Mg3SbAs in P3m1, no. 156; HSE06+D3; average volume per atom 22.2 Å^3/atom
NiAuAl4 in P3m1; GGA-PBEsol; average volume per atom 14.9 Å^3/atom
Na2CuSnCl6 in R3; r²SCAN; average volume per atom 23.9 Å^3/atom
Tm4CuAg3Hg2 in Amm2, no. 38; r²SCAN; average volume per atom 21.7 Å^3/atom